Computed values

We ran r2SCAN+rVV10 with HSE06 band edges on AlInP₂(112) [zincblende (110)] grown on TlBiTe₂(101̄4) and found that its barrier height for electrons going from TlBiTe₂ to AlInP₂ is 1.51 eV.

When GaPtNb (space group F4̄3m) is calculated with PBEsol, the isotropic shear modulus μ (Hill approximation) is 71.77 GPa, the VRH-averaged elastic modulus E is 190.4 GPa, the elastic stiffness c11 is 249.3 GPa, the elastic stiffness c12 is 149.7 GPa and the elastic stiffness c44 is 91.67 GPa.

When AuPt₂Y (space group I4̄m2) is calculated with r2SCAN, the DOS at E_F with SOC is 0.25 per eV per atom.

When D022 Pt₃V is calculated with r2SCAN, the r.m.s. amplitude of thermal vibration of V along the c-axis at T = 298 K is 0.068 Å, the √⟨u_⊥c²⟩ of V at 298 K is 0.067 Å, the r.m.s. amplitude of thermal vibration of Pt along the c-axis at T = 298 K is 0.063 Å and the √⟨u_⊥c²⟩ of Pt at 298 K is 0.061 Å.

We ran rVV10 on TaMoS₂Se₂ (space group P6̄m2) (+0.8% (0001) biaxial strain) and found that its density of states within about 0.2 eV of the Fermi energy is 0.478 states/eV per atom.

When Ca on Zr's site next to Ga on Zr's site in monoclinic ZrO2 (space group P21/c) is calculated with r2SCAN (remark: a level of Ca_Zr–Ga_Zr may be missing), the metastable ε(-2/-3) − E_v is 0.96 eV.

We ran r2SCAN on Cu₄Hf₃Ge₄ (space group Immm) and found that its 5d-projected local density of states at the Fermi level per eV per hafnium atom is 1.01, its 3d-projected local density of states at the Fermi level per eV per copper atom is 0.096, its 4s-projected local density of states at the Fermi level per eV per germanium atom is 0.019 and its 4p-projected local density of states at the Fermi level per eV per germanium atom is 0.14.

When PtRuBa₂P (space group P4/nmm) is calculated with r2SCAN+rVV10, the mean atomic volume is 27 A^3/atom.

We ran r2SCAN on Ti2CrIr2AuAl2 (space group P-4m2) and found that its total magnetic moment per atom is 0.1 μB/atom.

When AlNi₂BiO₆ (space group P2₁) is calculated with r2SCAN+U+rVV10, the calculated band-gap energy is 0.5 eV.

We ran r2SCAN on Mg3TiNi8Ga3Ge (space group Pm-3m) and found that its calculated band-gap energy is 0.0 eV.

We ran r2SCAN on CoSrN₃ (space group C2/m) (T = 300 K) and found that its 100 × F_cubic/F_harmonic at classical thermal displacements is 18.

When V2GaN (space group R-3m) is calculated with r2SCAN, the size of the Ga NMR quadrupolar coupling C_Q is 61.8 MHz, the Ga NQR frequency ν_NQR (highest line) is 30.9 MHz, the V_zz(N) is 0.11 ×10²¹ V/m², the asymmetry parameter of the electric field gradient at N is 0.00, the size of the N NMR quadrupolar coupling C_Q is 0.056 MHz and the N NQR frequency ν_NQR (highest line) is 0.042 MHz.

We ran r2SCAN on TiNiRh2 (space group P4/mmm) and found that its bulk modulus (K) is 228 GPa.

When Nb₅KO₁₃ (space group Pbcm) is calculated with r2SCAN, the E above hull is 0.0 meV atom⁻¹, the cohesive energy is 6.56 eV atom⁻¹ and the ρ is 4.58 g/cm^3.

When IrThBC (space group P4/nmm) is calculated with r2SCAN, the average QTAIM atomic volume of Th is 19.3 Å^3, the average QTAIM atomic volume of Ir is 17.3 Å^3, the average QTAIM atomic volume of B is 5.3 Å^3 and the average QTAIM atomic volume of C is 15.7 Å^3.